Simulation summary

compound & space group & theory & result \\
\hline
tetragonal Si$_{3}$W$_{5}$ & P4/nmm, No. 129 & DFT-LDA & conventional cell volume 451.5 Å³; number of formula units Z 4 \\
tetragonal Au$_{2}$Ba$_{4}$O & I4/mmm, No. 139 & MACE-MPA-0 (machine-learned potential) & cell volume (Z = 2) 488.2 Å³ \\
monoclinic P$_{3}$SbSn$_{2}$Zn$_{2}$ & C2, No. 5 & r2SCAN+rVV10 & conventional cell volume 389.0 Å³; number of formula units Z 2 \\
Pd3RuSi8 & Pm-3m & SevenNet-0 (machine-learned potential) & cell volume (Z = 1) 192.0 Å³ \\
tetragonal Al$_{2}$SiTe & I-42d, No. 122 & DFT (r2SCAN) & volume of the conventional unit cell 422.1 Å³; number of atoms in the cell 16 \\
cubic Co$_{5}$Li$_{3}$Mn$_{4}$Sb$_{4}$ & P-43m, No. 215 & DFT (r2SCAN) & unit-cell volume 218.4 Å³; number of atoms in the cell 16 \\
tetragonal HgTe & P4$_{2}$/mnm, No. 136 & DFT (PBEsol) & cell volume 292.1 Å³; number of atoms in the cell 8 \\
double perovskite LiO$_{6}$ReSr$_{2}$ & Fm-3m, No. 225 & PET-OMAD-S (machine-learned potential) & cell volume (Z = 4) 475.9 Å³; volume per atom 11.90 Å³ \\
rhombohedral CaHPZn & R-3m, No. 166 & DFT (r2SCAN) & volume of the unit cell (hexagonal axes, 24 atoms) 398.8 Å³ \\
WAl4 & Cm & rVV10 & unit cell volume (30 atoms) 488.1 Å³; volume per atom 16.27 Å³ \\
triclinic GaInN$_{4}$O$_{2}$P$_{2}$ & P1, No. 1 & DFT (PBEsol) & volume of the unit cell (10 atoms) 124.8 Å³ \\
hexagonal AsNb & P-6m2, No. 187 & DFT (PBE) & unit-cell volume 35.61 Å³; number of formula units Z 1; volume per atom 17.80 Å³ \\
monoclinic O$_{3}$Se$_{3}$Sn$_{4}$Te$_{2}$ & Pm, No. 6 & r2SCAN+rVV10 & unit cell volume (Z = 1) 287.8 Å³ \\
orthorhombic AlMoN$_{4}$Y & Cmcm, No. 63 & DFT (r2SCAN) & unit cell volume 373.2 Å³; number of formula units Z 4 \\
Nb4VC5 & R-3m & DFT (PBEsol) & cell volume (hexagonal axes) 317.2 Å³; number of formula units Z 3 \\
tetragonal Al$_{5}$AsN$_{4}$ & I-4m2, No. 119 & PET-OMat-S (machine-learned potential) & volume of the unit cell 250.7 Å³; number of formula units Z 2; volume per atom 12.53 Å³ \\
Sn2Ge4SeTe5 & P3m1 & DFT (PBEsol) & unit-cell volume (Z = 1) 324.3 Å³; volume per atom 27.02 Å³ \\
Ag4Ni3O8 & C2/m & r2SCAN+U & unit cell volume 348.3 Å³; number of formula units Z 2; volume per atom 11.61 Å³ \\
orthorhombic HfS$_{8}$Ti$_{2}$Zr & C222, No. 21 & DFT (r2SCAN) & cell volume V 529.6 Å³; number of formula units Z 2 \\
monoclinic ordered Hf$_{0.5}$Ti$_{0.5}$O$_{2}$ & C2/m, No. 12 & CHGNet 0.3.0+D3(BJ) (machine-learned potential) & unit cell volume 317.3 Å³; number of atoms in the cell 24 \\
sinoite (N$_{2}$OSi$_{2}$) & - & r2SCAN+rVV10 & cell volume 235.6 Å³; number of formula units Z 4; volume per atom 11.78 Å³ \\
orthorhombic Al$_{4}$As$_{3}$N & Amm2, No. 38 & PET-MAD-S 1.6 (machine-learned potential) & unit cell volume 307.7 Å³; number of formula units Z 2 \\
trigonal O$_{8}$SiSn$_{2}$Ti & P3m1, No. 156 & DFT (PBEsol) & unit cell volume (12 atoms) 291.9 Å³; volume per atom 24.32 Å³ \\
KSrNiSb & Pnma & DFT (r2SCAN) & unit cell volume (Z = 4) 466.7 Å³; volume per atom 29.17 Å³ \\